Computed values

We ran r²SCAN+rVV10 on ZnBeGe2N4 (space group I-4) and found that its unit-cell volume is 162.7 Å³ and its number of atoms in the cell is 16. When Co2Fe3 (space group C2/m) is calculated with r²SCAN, the unit cell volume is 114.2 Å³, the number of atoms in the cell is 10 and the volume per atom is 11.42 Å³. When SnAsS3 (space group R-3) is calculated with r²SCAN+rVV10, the unit-cell volume (hexagonal axes) is 763.3 Å³, the number of formula units Z is 6 and the volume per atom is 25.44 Å³. When Fe7Ni5P4 (space group P1) is calculated with r²SCAN, the unit cell volume is 177.9 Å³ and the number of formula units Z is 1. We ran r²SCAN on Li2BeSiS4 (space group I-4) and found that its conventional cell volume (16 atoms) is 285.1 Å³. When LaAgO3 (space group Ama2) is calculated with HSE06, the unit cell volume is 299.0 Å³ and the number of atoms in the cell is 20. When CuNCO (space group Cmcm) is calculated with r²SCAN+rVV10, the unit-cell volume (Z = 4) is 198.7 Å³. We ran PBE on MoZrN2 (space group P6_3/mmc) and found that its cell volume (8 atoms) is 88.81 Å³ and its volume per atom is 11.10 Å³. We ran PBEsol on Ta2VN3 (space group Immm) and found that its unit cell volume (12 atoms) is 119.1 Å³. When TaCu3 (space group Fm-3m) is calculated with r²SCAN, the volume of the conventional unit cell is 208.2 Å³ and the number of atoms in the cell is 16. When Ti2MnPt2CuAl2 (space group P-4m2) is calculated with MACE-MPA-0 (machine-learned potential), the cell volume (8 atoms) is 113.6 Å³. When VSnPtSe6 (space group P3m1) is calculated with rev-vdW-DF2, the volume of the unit cell (9 atoms) is 202.8 Å³. When ZrNiAuAl (space group P-3m1) is calculated with PET-OMat-S (machine-learned potential), the volume of the conventional unit cell is 134.1 Å³, the number of formula units Z is 2 and the volume per atom is 16.76 Å³. When Zn5S4Se (space group I-4m2) is calculated with r²SCAN, the unit cell volume is 403.0 Å³ and the number of atoms in the cell is 20. We ran SevenNet-l3i5 (machine-learned potential) on Ru2BSb (space group P2_1) and found that its cell volume (Z = 2) is 122.5 Å³. When KMn2O3 (space group Cmc2_1) is calculated with r²SCAN+U, the volume of the conventional unit cell is 363.6 Å³ and the number of atoms in the cell is 24. We ran r²SCAN+rVV10 on Ta49As6Se17 (space group P1) and found that its cell volume (72 atoms) is 1329 Å³ and its volume per atom is 18.46 Å³. We ran r²SCAN+rVV10 on zinc-blende BeSe (space group F-43m) and found that its unit-cell volume is 137.3 Å³, its number of atoms in the cell is 8 and its volume per atom is 17.16 Å³. When SrCaScTaO6 (space group Pc) is calculated with r²SCAN, the conventional cell volume is 253.2 Å³, the number of atoms in the cell is 20 and the volume per atom is 12.66 Å³. When Zr5Al3C2 (space group Pmmn) is calculated with r²SCAN, the unit-cell volume (80 atoms) is 1382 Å³. We ran r²SCAN+rVV10 on Ba8PN3Br4 (space group R-3m) and found that its unit-cell volume (hexagonal axes) is 1482 Å³ and its number of atoms in the cell is 48. When Mn2Ni12AlCd (space group I4/mmm) is calculated with MACE-MPA-0 (machine-learned potential), the cell volume V is 377.1 Å³ and the number of atoms in the cell is 32. We ran PET-OMat-S (machine-learned potential) on NaLiPbGeS4 (space group I-4) and found that its cell volume is 362.1 Å³ and its number of formula units Z is 2. We ran r²SCAN on Ru2NiCuAl4 (space group I4mm) and found that its volume of the conventional unit cell (Z = 2) is 205.1 Å³. We ran OFR2 on La2PdGa (space group Amm2) (remark: doubtful: it relaxed to a cell whose proportions differ from the given one's by over 8%) and found that its volume of the conventional unit cell is 206.4 Å³, its number of atoms in the cell is 8 and its volume per atom is 25.80 Å³. When Ag2BiGaS4 (space group I-42m) is calculated with MACE-MPA-0 (machine-learned potential), the cell volume V is 403.1 Å³ and the number of formula units Z is 2. When HfZnNiAl (space group F-43m) is calculated with MS-PBEl, the unit cell volume is 235.6 Å³ and the number of atoms in the cell is 16. When In2Ga3As3Sb2 (space group R3m) is calculated with PBEsol, the unit cell volume (hexagonal axes) is 817.5 Å³ and the number of formula units Z is 3. We ran r²SCAN+rVV10 on scheelite YNbO4 and found that its volume of the unit cell is 293.5 Å³ and its number of formula units Z is 4. When RbNbSeS2 (space group Cmc2_1) is calculated with r²SCAN, the conventional cell volume (Z = 4) is 555.4 Å³ and the volume per atom is 27.77 Å³. We ran GFN1-xTB (tight binding) on Ga2Al3As4Sb (space group R3m) and found that its unit-cell volume (hexagonal axes) is 700.6 Å³ and its number of formula units Z is 3. When LiNiO2 (space group P2_1/c) is calculated with HSE06, the volume of the conventional unit cell is 66.40 Å³ and the number of formula units Z is 2.